Simulation summary

At the r2SCAN level, Gd$_{3}$Ni$_{2}$ (C2/m, #12) shows a unit cell volume (20 atoms) of 461.0 Å³. At the r2SCAN level, Ca$_{3}$YGeSi$_{5}$ (Amm2, #38) shows a unit-cell volume of 426.4 Å³ and a number of formula units Z of 2. At the LDA level, SrCu2Se2 (I4/mmm) shows a unit cell volume (10 atoms) of 187.9 Å³ and a volume per atom of 18.79 Å³. According to r2SCAN, boron orthophosphate (Cc, #9) has a unit cell volume (24 atoms) of 258.7 Å³. At the PET-MAD-S 1.6 (machine-learned potential) level, Mg$_{3}$Zn$_{3}$S$_{2}$Se$_{2}$Te$_{2}$ (P1, #1) shows a unit cell volume of 303.0 Å³, a number of atoms in the cell of 12 and a volume per atom of 25.25 Å³. According to r2SCAN, TiMn$_{2}$Rh (F$\bar{4}$3m, #216) has a volume of the conventional unit cell of 233.4 Å³ and a number of formula units Z of 4. At the r²SCAN+U level, AgCoF$_{5}$ (C2/c, #15) shows a volume of the conventional unit cell of 381.9 Å³ and a number of formula units Z of 4. According to r2SCAN, K$_{2}$PbCr$_{2}$O$_{8}$ (R$\bar{3}$m, #166) has a unit-cell volume (hexagonal axes, 39 atoms) of 586.2 Å³. According to PBEsol, HfZrS4 (P-4m2) has a unit cell volume of 119.2 Å³, a number of formula units Z of 1 and a volume per atom of 19.86 Å³. According to vdW-DF, Hf3TiO8 (C2/m) has a unit cell volume of 300.3 Å³ and a number of formula units Z of 2. According to PBEsol, CoPdNi2 (P2/m) has a unit cell volume (Z = 1) of 46.36 Å³. At the r²SCAN+rVV10 level, CaTh$_{2}$Bi$_{3}$ (Immm, #71) shows a unit cell volume (12 atoms) of 405.2 Å³ and a volume per atom of 33.77 Å³. At the LDA level, orthorhombic lanthanum indium oxide shows a unit-cell volume (20 atoms) of 275.0 Å³. According to r2SCAN, V2C (Pbcn) has a unit cell volume of 129.5 Å³, a number of atoms in the cell of 12 and a volume per atom of 10.79 Å³. According to r2SCAN, Ra2MgSeO6 (Fm-3m) has a volume of the unit cell of 536.8 Å³ and a number of formula units Z of 4. According to r²SCAN+D3(BJ), InGaAs$_{2}$ (P3m1, #156) has a unit-cell volume of 100.9 Å³ and a number of formula units Z of 1. According to r2SCAN, Ir4PtBe16Ge3 (P-43m) has a unit cell volume (24 atoms) of 234.7 Å³. According to PBEsol, lithium zinc thiophosphate (I$\bar{4}$, #82) has a unit cell volume of 291.2 Å³ and a number of atoms in the cell of 14. At the r²SCAN+rVV10 level, C$_{14}$H$_{6}$K$_{2}$O$_{18}$Tb$_{2}$ (P$\bar{1}$, #2) shows a conventional cell volume of 480.5 Å³ and a number of atoms in the cell of 42. According to MACE-MPA-0 (machine-learned potential), MoCu (Pmma, #51) has a cell volume V (4 atoms) of 55.40 Å³. According to r²SCAN+rVV10, Ce2AsSe (P4/mmm) has a unit-cell volume (4 atoms) of 110.3 Å³. According to WC, CdZnS$_{2}$ (P3m1, #156) has a volume of the conventional unit cell of 88.83 Å³, a number of formula units Z of 1 and a volume per atom of 22.21 Å³. At the SevenNet-0 (machine-learned potential) level, Ba$_{8}$Ni$_{3}$Pt (R$\bar{3}$m, #166) shows a volume of the unit cell (hexagonal axes) of 1684 Å³, a number of formula units Z of 3 and a volume per atom of 46.78 Å³. According to PET-OMAD-S (machine-learned potential), HfZrTiN3 (Imm2) has a cell volume (Z = 2) of 130.5 Å³.